Simulation summary

CuMg2AlTe4 (No. 82) was studied in r2SCAN meta-GGA, where its volume of the conventional unit cell (Z = 2) equals 487.5 Å³.
Within DFT (PBE), MnBeB (No. 189) is found to have a volume of the conventional unit cell (Z = 3) of 68.58 Å³.